Simulation summary

- SrH₄O₂BrCl (space group Cm, #8): HSEsol volume of the conventional unit cell 338.4 Å³, number of atoms in the cell 18
- TiTaB₄ (space group Immm, #71): r2SCAN volume of the unit cell (Z = 2) 105.7 Å³